{"formula": "KLiPdF5", "sg": "C2/c", "xc": "r2SCAN meta-GGA", "electron effective mass m* [m₀]": 9.10}
{"formula": "Tl3La2CeTe6", "sg": "C2/m, monoclinic", "xc": "r2SCAN+rVV10", "electron effective mass m* [m₀]": 15.00}
{"formula": "CuAl3P2Te2", "sg": "P-4m2, tetragonal", "xc": "r2SCAN meta-GGA", "electron effective mass m* [m₀]": 0.41}
{"formula": "NaInSTe", "sg": "Cc", "xc": "r2SCAN meta-GGA", "electron effective mass m* [m₀]": 0.26}
{"formula": "Cs2HfBr2I4", "sg": "C2/m, monoclinic", "xc": "DFT (PBEsol)", "remark": "doubtful", "electron effective mass m* [m₀]": 0.99}
{"formula": "Tl2CuPa2S6", "sg": "C2/m, monoclinic", "xc": "r2SCAN+rVV10", "electron effective mass m* [m₀]": 5.20}
{"formula": "CdZr2TeO8", "sg": "Cmmm", "xc": "r2SCAN meta-GGA", "electron effective mass m* [m₀]": 0.70}
{"formula": "K2ZrAs2S6", "sg": "P-3, trigonal", "xc": "r2SCAN+rVV10", "electron effective mass m* [m₀]": 1.60}
{"formula": "SnPt2S3Se3", "sg": "P3m1, trigonal", "case": "biaxial ε∥ = -1.6%, (0001) plane", "xc": "rVV10", "electron effective mass m* [m₀]": 0.48}
{"formula": "Na4TeO5", "sg": "I4, tetragonal", "xc": "DFT-LDA", "electron effective mass m* [m₀]": 0.44}
{"formula": "Zn3HgS3Se", "sg": "Pm, monoclinic", "xc": "vdW-DF3-opt2", "electron effective mass m* [m₀]": 0.09}
{"formula": "BaCaHg2F8", "sg": "I-4m2, tetragonal", "xc": "r2SCAN meta-GGA", "electron effective mass m* [m₀]": 0.57}